Task: estimate the r2SCAN meta-GGA result for monoclinic In<sub>2</sub>Ni<sub>2</sub>Ca in C2/m.
Answer: unit cell volume 200.4 Å³ and number of formula units Z 2

Q: What does PET-OMat-S (machine-learned potential) give for monoclinic NiMoSi<sub>4</sub> in C2/m?
A: The unit cell volume (12 atoms) is 175.0 Å³ and the volume per atom is 14.58 Å³.

Q: What does DFT (PBEsol) give for GeHfCSn in P3m1?
A: The unit cell volume is 76.84 Å³ and the number of atoms in the cell is 4.

Q: What does r2SCAN meta-GGA give for orthorhombic GaAu<sub>2</sub>Mg<sub>2</sub> in Fdd2?
A: The unit cell volume is 739.6 Å³ and the number of atoms in the cell is 40.

Task: estimate the r2SCAN meta-GGA result for Y2CoAl4Ge2 in I4/mmm.
Answer: unit cell volume 329.0 Å³, number of atoms in the cell 18 and volume per atom 18.28 Å³

Q: What does PET-OMAD-S (machine-learned potential) give for tetragonal YAgCs<sub>2</sub>F<sub>6</sub> in I4/mmm?
A: The unit cell volume (Z = 2) is 384.9 Å³.

Task: estimate the PBEsol+SOC result for AlB2-type scandium diboride.
Answer: unit cell volume (3 atoms) 29.57 Å³

Q: What does DFT (PBE) give for hexagonal HfBeSi in P6<sub>3</sub>/mmc?
A: The unit cell volume (6 atoms) is 84.96 Å³.

Task: estimate the DFT (PBEsol) result for tetragonal Li<sub>2</sub>Ge<sub>5</sub> in P4/mbm.
Answer: unit cell volume (Z = 2) 230.4 Å³ and volume per atom 16.46 Å³

Q: What does rev-vdW-DF2 give for monoclinic SbS<sub>2</sub> in C2/m?
A: The unit cell volume (24 atoms) is 567.1 Å³ and the volume per atom is 23.63 Å³.

Task: estimate the DFT (PBEsol) result for ScNbO4 in P-4m2.
Answer: unit cell volume 62.53 Å³ and number of atoms in the cell 6

Task: estimate the r2SCAN+U result for triclinic copper(II) tungstate in P-1.
Answer: unit cell volume (12 atoms) 133.7 Å³

Q: What does r2SCAN+rVV10 give for Tl5Te2Br in I4/mcm?
A: The unit cell volume (32 atoms) is 1049 Å³.

Q: What does r2SCAN+D3(BJ)-ATM give for triclinic Ru<sub>3</sub>As<sub>2</sub>P<sub>10</sub> in P1?
A: The unit cell volume (15 atoms) is 240.1 Å³.

Task: estimate the PET-OMat-S (machine-learned potential) result for cubic Co<sub>4</sub>CuTa in F-43m.
Answer: unit cell volume (Z = 4) 287.8 Å³

Task: estimate the PET-OMAD-S (machine-learned potential) result for tetragonal In<sub>2</sub>Zn<sub>2</sub>Sc<sub>3</sub>Lu in I4mm.
Answer: unit cell volume (16 atoms) 326.3 Å³